First-principles data

Q: What does r2SCAN meta-GGA give for Cd₅SeTe₄ (space group No. 44)?
A: The volume of the conventional unit cell is 677.5 Å³, the number of atoms in the cell is 20 and the volume per atom is 33.87 Å³.

Task: estimate the DFT (PBEsol) result for half-Heusler LiInGe (space group F-43m).
Answer: cell volume (12 atoms) 249.0 Å³